Computed values

tetragonal InRu₅Zr₄ (P4/mmm)
functional: DFT-r2SCAN
real dielectric function ε_1(633 nm): 9.3
Im(ε) at 633 nm: 20

hexagonal SnCaSr (P6₃/mmc)
functional: DFT-r2SCAN
real dielectric function ε_1(633 nm): 14
Im(ε) at 633 nm: 22

orthorhombic ZnNi₃Zr₃ (Cmcm)
functional: DFT-r2SCAN
real dielectric function ε_1(633 nm): -3.8
Im(ε) at 633 nm: 19

tetragonal InPd₅Y₂ (I4mm)
functional: DFT-r2SCAN
real dielectric function ε_1(633 nm): -2.0
Im(ε) at 633 nm: 16